First-principles data

With PET-OMat-S (machine-learned potential), we obtain for wurtzite SiGe in P63mc a cell volume V of 87.81 Å³ and a number of formula units Z of 2.
With PET-OMat-S (machine-learned potential), we obtain for H2IKS in No. 51 a unit-cell volume of 316.6 Å³ and a number of formula units Z of 2.
With DFT (PBEsol), we obtain for Sc3In3Sb2S4 in P-1 a unit cell volume (12 atoms) of 279.8 Å³ and a volume per atom of 23.32 Å³.
Calculations on LaPtSn in P63/mmc with DFT (PBE) yield a conventional cell volume of 150.2 Å³, a number of atoms in the cell of 6 and a volume per atom of 25.04 Å³.
With r2SCAN+rVV10, we obtain for SrIrSb in Pnma a cell volume of 277.3 Å³ and a number of atoms in the cell of 12.
Calculations on O7V3 in No. 176 with r2SCAN+U yield a unit cell volume (20 atoms) of 309.4 Å³.
Calculations on Zr4VIrGa2 in I4/mmm with r2SCAN meta-GGA yield a volume of the unit cell (16 atoms) of 292.6 Å³ and a volume per atom of 18.29 Å³.
With PET-OMat-S (machine-learned potential), we obtain for GdS2 in No. 14 a unit cell volume of 249.0 Å³ and a number of atoms in the cell of 12.
Calculations on NH4PBr4 in C2/m with r2SCAN+D4 yield a unit-cell volume (40 atoms) of 917.2 Å³.
With r2SCAN meta-GGA, we obtain for Al2La2S in No. 166 a volume of the conventional unit cell (hexagonal axes, 15 atoms) of 386.8 Å³.
With PET-OMAD-S (machine-learned potential), we obtain for ordered In0.2Ga0.4Al0.4P0.2As0.8 in No. 8 a cell volume (20 atoms) of 464.7 Å³.
Calculations on h-NSc in No. 194 with DFT-LDA yield a cell volume of 51.22 Å³ and a number of formula units Z of 2.